Computed values

Q: What does MACE-MPA-0 (machine-learned potential) give for TiN [P6₃/mmc, No. 194] (starting from the NiAs-type structure)?
A: The energy relative to the rocksalt structure is 253.3 meV/atom.